Computed values

TmCr4Al8 intermetallic (space group I4/mmm) by DFT-r2SCAN => mean field temperature without 4f moments 2790 K, Curie Weiss temperature without 4f moments -1560 K, magnon bandwidth 603 meV